First-principles data

Compound & Space group & Case & Method & Remark & Result & experiment \\
\hline
Mg$_{2}$HgCdSe$_{4}$ & I$\bar{4}$2m, no. 121 & - & perturbation theory (r2SCAN) & - & ε$_{∞}$ used in AMSET 5.8 & - \\
CaPd$_{6}$In$_{6}$ & C2/m, no. 12 & neutral missing Pd atom (site 2 of 2), 26-atom cell & HSE06 & - & electronic DOS in a window of about ±0.4 eV centered on the Fermi energy 0.394 states/eV per atom & - \\
BaAg$_{2}$PuCl$_{8}$ & P$\bar{1}$, no. 2 & - & r2SCAN+U & - & magnetization M 0.33 Bohr magnetons per atom & - \\
SrBi$_{6}$O$_{4}$(PO$_{4}$)$_{4}$ & P$\bar{1}$, no. 2 & vanadium-on-Bi substitution, site 2i at 0.33 0.13 0.51 & HSE06 & - & double acceptor level (-1/-2) above E$_{v}$ 4.48 eV; double acceptor level (-1/-2) below E$_{c}$ 0.45 eV & - \\
LaWN$_{3}$ & Amm2, no. 38 & - & r2SCAN & - & Fermi-level DOS including spin-orbit effects 0.06 per eV per atom; SOC-corrected cohesive energy 6.36 eV/atom & - \\
CsCl-type CdO & - & - & r2SCAN+SOC & The undoped crystal's own electrons and holes change the coefficient by 10 μV/K or more up to 10²¹ per cm³ at 300 K, up to 10²¹ at 600 K and up to 10²¹ at 900 K, and the second set's often at heavier doping and lower temperature too. Those values hang on the overlap, and on giving electrons and holes the same relaxation time. r2SCAN can close a real gap. HSE06 gives these bands no gap & Seebeck coefficient α at 300 K without doping 13 μV/K; Seebeck coefficient α at 600 K without doping 11 μV/K; Seebeck coefficient α at 900 K without doping 6 μV/K & - \\
Mn$_{2}$Pt$_{5}$Ga & Pbam, no. 55 & - & r2SCAN & - & Fermi-level DOS including spin-orbit effects 0.35 per eV per atom & - \\
Rb$_{2}$TlInO$_{4}$ & P2/m, no. 10 & -1% biaxial strain in the (010) plane & PBEsol & - & volume 15.8 Å³ per atom & - \\
α-Al$_{2}$O$_{3}$ & R$\bar{3}$c, no. 167 & Mo interstitial & r2SCAN with HSE06 band edges & - & transition level (0/-2) below E$_{c}$ 0.58 eV & - \\
amorphous Zn75Sn16In9 oxide & - & - & r2SCAN+rVV10 & a learned potential made the glass & density 5.932 g/cm^3; elastic modulus (E) 102.910 GPa; average number of nearest neighbors per cation 4.596; avg. bond length 2.026 angstrom; energy of formation ΔE$_{f}$ -1.628 eV/atom & - \\
Fr$_{2}$NaAlF$_{6}$ & Fm$\bar{3}$m, no. 225 & - & mTASK & - & directional harmonic mean hole mass ⟨1/m$_{h}$*⟩⁻¹ 4.170 m_0 & - \\
KLaSiS4 & P21/m & - & r2SCAN+rVV10 & - & E$_{hull}$ 0.0 meV/atom; cohesion energy 4.89 eV/atom; density 3.14 g/cm^3 & KLaSiS4 (monoclinic): density = 3.127 g/cm³ (single crystal, from X-ray cell) \\
GaAl3N4 & P-43m & Fe on Ga's site & HSE06 & - & donor level (+1/0) above E$_{v}$ 0.34 eV; donor level (+1/0) below E$_{c}$ 4.29 eV; acceptor level (0/-1) above E$_{v}$ 3.34 eV; acceptor level (0/-1) below E$_{c}$ 1.29 eV & - \\
Ge(TeO$_{3}$)$_{2}$ & P2$_{1}$/c, no. 14 & missing O atom, site 4e at 0.19 0.09 0.24 & r2SCAN with HSE06 band edges & further charges may be stable & free-to-bound emission linewidth at 300 K (electron capture in charge state +1) 0.60 eV & - \\
Cs$_{2}$SnBr$_{2}$Cl$_{2}$ & I4/mmm, no. 139 & - & r2SCAN+rVV10 & - & absolute value of the nuclear quadrupole coupling constant of chlorine 19.0 MHz; highest-frequency Cl NQR line 9.52 MHz & - \\
M'-YTaO$_{4}$ & P2/c, no. 13 & Mg-on-Y substitution & HSE06 & - & triple donor level (+3/+2) above E$_{v}$ 0.51 eV; triple donor level (+3/+2) below E$_{c}$ 5.16 eV & - \\
Sc$_{6}$PdIn$_{2}$ & P$\bar{6}$2m, no. 189 & - & r2SCAN & - & color coordinate L* 73; color coordinate a* 1; CIE b* 3; chroma (C*$_{ab}$) 3 & - \\
ScB$_{2}$(10$\bar{1}$1) [P6/mmm] grown on Sr$_{2}$B$_{2}$O$_{5}$(001) [P2$_{1}$/c] & - & - & r2SCAN+rVV10 & - & shortest film–substrate distance 2.19 angstrom; interfacial dipole 2.09 eV & - \\
Ba8Pd3Pt & R-3m & - & r2SCAN+rVV10 & - & bulk resistivity times mean free path along the axis where the product is largest 42.7 ×10⁻¹⁶ Ω m² & - \\
VPd$_{12}$Cu$_{3}$ & P4/mmm, no. 123 & - & r2SCAN & - & shortest Pd–Cu bond length 2.71 angstrom; minimum Pd–Pd interatomic distance 2.71 angstrom; shortest V–Pd bond length 2.72 angstrom & - \\
Ba$_{3}$In$_{2}$Ga$_{2}$Ge$_{4}$ & P$\bar{3}$m1, no. 164 & - & r2SCAN & - & number of electrons in occupied 4p states per Ge atom 3.3; DOS-weighted average of E − E$_{F}$ over occupied Ge 4p states -2.66 eV & - \\
Cs3NiF7 & P4/mbm & - & r2SCAN+U & - & density 4.62 g/cm^3; formation energy with respect to competing phases -2 meV/atom & - \\
KSc3Cr2O8(OH)6 & R-3m & - & r2SCAN & - & conduction-band effective mass parallel to the ab plane 12 m_0; effective mass of electrons along the crystallographic c axis 11 m_0 & - \\
V$_{2}$Cr$_{6}$Mn & C2/m, no. 12 & - & r2SCAN & - & vanadium 3d density of states at the Fermi energy per eV per vanadium atom 0.71; chromium 3d density of states at the Fermi energy per eV per chromium atom 0.21; manganese 3d density of states at the Fermi energy per eV per manganese atom 0.19 & - \\
YCmO$_{4}$ & R$\bar{3}$m, no. 166 & - & r2SCAN & - & yttrium 4d density of states at the Fermi energy per eV per yttrium atom 0.078; Fermi-level density of states projected onto Cm 6d orbitals (eV⁻¹ per Cm atom) 0.029; Fermi-level density of states projected onto Cm 5f orbitals (eV⁻¹ per Cm atom) 1.13; oxygen 2p density of states at the Fermi energy per eV per oxygen atom 0.66 & - \\
Ti$_{4}$Ni$_{3}$Pd$_{2}$ & C2/m, no. 12 & - & r2SCAN & - & titanium 3d density of states at the Fermi energy per eV per titanium atom 1.05; nickel 3d density of states at the Fermi energy per eV per nickel atom 0.45; palladium 4d density of states at the Fermi energy per eV per palladium atom 0.21 & - \\
La$_{4}$Ce$_{3}$AcN$_{8}$ & R$\bar{3}$m, no. 166 & - & r2SCAN & - & EFG V$_{zz}$ (Ac) 18.3 ×10²¹ V/m²; EFG asymmetry parameter η at the Ac site 0.00 & - \\
TiMoSi$_{4}$ & C2/m, no. 12 & - & r2SCAN & - & real part of the relative permittivity at 633 nm 11; imaginary permittivity ε″ at 633 nm 19 & - \\
Fe3C-type Pt$_{3}$Si & - & - & r2SCAN & - & platinum 5d density of states at the Fermi energy per eV per platinum atom 0.20; silicon 3p density of states at the Fermi energy per eV per silicon atom 0.15 & - \\
Bi$_{2}$S$_{6}$O$_{21}$ & P$\bar{1}$, no. 2 & Pb-on-Bi substitution, site 2i at 0.08 0.09 0.26 & r2SCAN with HSE06 band edges & further charges may be stable & unpaired-electron count n$_{unp}$ at a net charge of 0 1; unpaired-electron count n$_{unp}$ at a net charge of -1 0.00 & - \\
CuMnTe$_{3}$ & P$\bar{1}$, no. 2 & - & r2SCAN & - & site-projected magnetic moment of Cu -0.07 μB; site-projected magnetic moment of Mn 3.68 μB & - \\
Mo6Ni3IrN2 & P21 & - & r2SCAN & - & shortest Mo–N bond length 2.07 angstrom; minimum Ni–Ni interatomic distance 2.44 angstrom; shortest Ni–Ir bond length 2.52 angstrom & - \\